Simulation summary

Compound & Method & Remark & low-frequency dielectric constant \\
\hline
a-La$_{2}$O$_{3}$-TiO$_{2}$-ZrO$_{2}$ (molar ratio 22.7:39.3:38) & r2SCAN & a learned potential made the glass & 21.702 \\